Q: What does r²SCAN give for TaNbCo3Cu in R3m, #160?
A: The unit-cell volume (hexagonal axes, 18 atoms) is 227.2 Å³ and the volume per atom is 12.62 Å³.

Q: What does LDA give for wurtzite gallium(III) antimonide?
A: The cell volume is 111.1 Å³ and the number of atoms in the cell is 4.

Task: estimate the GGA-PBEsol result for Mg3Y3PdAgAl in P-6, #174.
Answer: volume of the unit cell 201.1 Å³, number of formula units Z 1 and volume per atom 22.35 Å³

Q: What does SevenNet-0 (machine-learned potential) give for ZrFe6Ge6 in P6/mmm, #191?
A: The unit cell volume is 180.0 Å³ and the number of atoms in the cell is 13.

Q: What does r2SCAN+D3(BJ) give for WNbS4 in P-6m2, #187?
A: The cell volume V is 111.9 Å³, the number of atoms in the cell is 6 and the volume per atom is 18.66 Å³.

Q: What does r²SCAN give for BaPt2In5 in Immm, #71?
A: The unit cell volume is 391.5 Å³ and the number of atoms in the cell is 16.

Q: What does SCAN0 give for Li2SrAsP in I4mm, #107?
A: The unit cell volume (Z = 2) is 191.7 Å³.

Q: What does PBE+U give for LuSc in P-6m2, #187?
A: The volume of the conventional unit cell is 53.73 Å³ and the number of formula units Z is 1.